Simulation summary

| Compound | Space group | Method | Result |
|---|---|---|---|
| C10H8Br2Cl2Sb2Pt | P-1, triclinic | r2SCAN+D3(BJ) | volume of the conventional unit cell 363.1 Å³; number of formula units Z 1 |
| VCuTlCs2Te4 | C2, monoclinic | r2SCAN meta-GGA | volume of the conventional unit cell 740.9 Å³; number of atoms in the cell 18 |